Computed values

When Rb$_2$V$_3$Cl$_8$ [C2/m] is calculated with HSE06, the size of the largest magnetic moment inside any vanadium atomic sphere is 2.50 μ_B.
When InAlN$_2$ [Pmn2$_1$] is calculated with PBEsol on HSE06 bands with spin–orbit coupling, the directionally averaged electron mobility at 300 K is 653.5 cm²/(V s), the μ$_n$ (∥ stress, 300 K) is 775.7 cm²/(V s), the average μ$_e$ perpendicular to the stress direction at T = 300 K is 592.3 cm²/(V s), the hole mobility at 300 K averaged over x, y and z is 42.66 cm²/(V s), the μ$_p$ (∥ stress, 300 K) is 9.857 cm²/(V s) and the mean hole mobility transverse to the applied stress at 300 K is 59.06 cm²/(V s).
We ran r2SCAN with HSE06 band edges on K on Ba's site in BaSr2AlO4F [I4/mcm] (in the growth that favours it most) (remark: further charges may be stable) and found that its formation energy in the 0 charge state with the Fermi level at the valence band maximum is 0.88 eV and its formation energy in the -1 charge state with the Fermi level at the valence band maximum is 1.97 eV.
When BaAsF5 [P-1] (at 300 K) is calculated with r2SCAN, the cubic-to-harmonic force ratio in percent at classical thermal displacements is 19, the percentage of the inverse lifetime of heat-carrying phonons due to four-phonon collisions is 18 and the percentage of lattice thermal conductivity from wave-like tunnelling is 30.
We ran WC on AgCuSe$_2$ [P2$_1$/c] (remark: doubtful: it includes the strain energy of another functional's geometry) and found that its E$_f$ is -0.06 eV per atom.
When SrZrPt [P4/nmm] is calculated with r2SCAN, the magnitude of e²qQ/h at the Zr site is 28.4 MHz and the frequency of the uppermost Zr NQR line is 8.53 MHz.
When monoclinic ZrO$_2$ [P2$_1$/c] is calculated with r2SCAN, the bulk modulus B$_0$ is 189 GPa. When it is measured, the bulk modulus is 210 GPa (ZrO2 type, 7-coordinated).
When Ca$_2$Hf$_2$OF$_{12}$ [Cm] is calculated with r2SCAN+rVV10, the volume is 17.9 Å3/atom.